## cubic BeSe(110) covered by orthorhombic WTe2(001)
r²SCAN+rVV10 results
shortest nearest-neighbor distance across the interface: 3.54 Å
interface dipole potential: 0.0269 eV

## cubic Be7C2N2 (Fd-3m)
r²SCAN+rVV10 results
average volume per atom: 6.7 Å³/atom

## monoclinic Pd2AuF8 (C2/m)
r2SCAN meta-GGA results
Pd spin moment magnitude (with SOC): 0.51 μB
Au spin moment magnitude (with SOC): 0.45 μB

## monoclinic VTeSe4 (C2/m)
r²SCAN+rVV10 results
density of states at the Fermi energy including spin-orbit interaction: 0.18 per eV per atom

## orthorhombic TaNb2Ru3 (Pmma)
r2SCAN meta-GGA results
density of states at the Fermi energy including spin-orbit interaction: 0.34 per eV per atom
atomization energy per atom with SOC: 6.77 eV per atom

## monoclinic SnPtSe4 (C2/m)
r²SCAN+rVV10 results
remark: doubtful
direction-averaged hole mass m_h (harmonic mean): 0.439 m_e

## Cs2PtP2 (Cmcm), neutral Cs vacancy (14-fold site), 30-atom cell, from the pure elements
r²SCAN+D3(BJ) results
remark: doubtful: it includes the strain energy of another functional's geometry
defect formation enthalpy ΔH_f: 1.89 eV

## tetragonal ZnBiSb (P41212)
HSE06 hybrid DFT results
calculated bandgap energy: 1.07 eV

## non-crystalline SiN0.562 (ρ = 2.738 g/cm³)
r²SCAN+rVV10 results
remark: a learned potential made the glass
Young's modulus E: 179.368 GPa
average coordination number: 3.640
mean bond length ⟨d⟩: 1.993 Å
formation energy per atom (E_form): -0.516 eV per atom
pressure (p): 0.856 GPa

## orthorhombic TaGa (Cmcm)
PET-MAD-S 1.6 (machine-learned potential) results
lowest q = 0 optical phonon frequency ν_opt (minus sign if imaginary): 59.07 cm⁻¹

## ZrPd3Au2 (Cmmm)
r2SCAN meta-GGA results
shear modulus G: 63.3 GPa
elastic modulus: 169 GPa
ν: 0.33
density: 13.5 g/cm^3
bulk modulus B: 170 GPa
universal anisotropic index: 0.37

## rhombohedral Hf2ZnGa3 (R-3m)
DFT (PBEsol) results
mean density of states in a window of roughly ±0.2 eV centred on E_F: 0.390 states/eV per atom
Voigt–Reuss–Hill shear modulus: 88.35 GPa
VRH Young's modulus: 216.1 GPa
elastic stiffness constant C11: 243.2 GPa
elastic stiffness constant C12: 69.03 GPa
elastic stiffness constant C13: 71.41 GPa

## cubic NaCaPt4 (F-43m)
Eliashberg theory (on r²SCAN's linear response, with PBEsol's spin-orbit correction) results
electronic heat capacity coefficient calculated with r2SCAN, after any correction for spin-orbit interaction: 4.57 mJ/(mol K²)
anisotropic Migdal–Eliashberg critical temperature T_c (r²SCAN, SOC-corrected where applicable): 0.0 K
electron-phonon coupling parameter λ_el-ph: 0.20
superconducting transition temperature from isotropic Eliashberg theory: 0.0 K
λ⟨ω²⟩ (r2SCAN, with any SOC correction): 32 meV²
r2SCAN logarithmically averaged phonon energy ħω_log, with the spin-orbit coupling correction if any: 11.6 meV

## Ba3HoRu2O9 (P63/mmc)
r2SCAN meta-GGA results
elastic constant C11: 220 GPa
elastic constant C12: 81.4 GPa
elastic constant C13: 91.4 GPa
elastic constant C33: 234 GPa
elastic constant C44: 46.0 GPa

## monoclinic YBS3 (P21/c), temperature: 300 K
r2SCAN meta-GGA results
median mean free path of heat-carrying phonons: 28 nm
median group velocity of heat-carrying phonons: 2.9 km s⁻¹
τ_median of heat-conducting phonons: 8.9 ps

## LaPt5 in contact with AlGaAs2(001)
r²SCAN with HSE06 band edges results
remark: this method failed its lab check
n-type Schottky barrier height: 1.06 eV
p-type Schottky barrier height: 0.68 eV

## non-crystalline hafnium aluminum oxide (Al/(Hf+Al) = 0.47)
r²SCAN+rVV10 results
remark: a learned potential made the glass
harmonic phonon specific heat at 100 K: 0.132 J/(g K)
harmonic phonon specific heat at 150 K: 0.208 J/(g K)
harmonic phonon specific heat at 200 K: 0.272 J/(g K)
harmonic phonon specific heat at 250 K: 0.323 J/(g K)
harmonic phonon specific heat at 300 K: 0.361 J/(g K)
harmonic phonon specific heat at 400 K: 0.412 J/(g K)

## orthorhombic C2H9GeNO (Pnma)
r²SCAN+rVV10 results
calculated minimum direct band gap: 3.90 eV

## trigonal IrAlCoCu (P3m1)
SevenNet-l3i5 (machine-learned potential) results
elastic stiffness constant C44: 49.20 GPa
Poisson's ratio (Voigt–Reuss–Hill average): 0.341
longitudinal sound velocity v_l (polycrystalline): 5.052 km s⁻¹
v_t (polycrystal): 2.482 km s⁻¹
elastic-constant Debye temperature T_D: 352.7 K

## monoclinic C9H8N3O5SV (P21/m)
r²SCAN+rVV10 results
electron DOS mass m_de: 4.4 m_e
electron effective density of states (Nc) at 300 K: 2.3e+20 cm⁻³
energy offset of the second conduction band from the first: 0.34 eV
m_h: 3.6 m_e
valence-band density-of-states effective mass: 3.7 m_e
N_V (300 K): 1.8e+20 cm⁻³

## Ca2Pd2Bi3 (C2/m)
r²SCAN+rVV10 results
unscreened intraband plasma energy: 3.93 eV
lowest unscreened intraband plasma energy over electric-field directions: 3.37 eV
lowest volume plasmon energy E_p: 11.33 eV
plasmonic FOM (−Re ε/Im ε) at 633 nm: 0.23
solar absorptance of an opaque sample: 42 %
daylight transmission at 10 nm thickness: 29 %

## tetragonal Rb4AgF5 (I4)
HSE06 hybrid DFT results
calculated bandgap energy: 4.75 eV

## cubic YRh2(110)/cubic CdTe(110) contact
r²SCAN+rVV10 with HSE06 band edges results
remark: this method failed a lab check: a barrier's change between two metals on one substrate
n-type Schottky barrier height: 0.269 eV
p-type Schottky barrier height: 1.02 eV

## rhombohedral Hf2NiAl3 (R-3m)
r2SCAN meta-GGA results
bulk modulus: 140 GPa